Computed values

- ThPaTc2 (space group #225): r²SCAN density 12.77 g/cm^3, cohesive energy of the solid 6.27 eV/atom, DOS(E_F) 0.79 per eV per atom
- Li2PdGa (space group #216): r²SCAN density 5.71 g/cm^3, cohesive energy of the solid 3.06 eV/atom, DOS(E_F) 0.34 per eV per atom